First-principles data

GeSeS (Pmmn, no. 59) by r²SCAN+rVV10 => calculated Kane energy of the transition across the least direct gap 0.42 eV, calculated height of the onset of absorption above the band gap 0.83 eV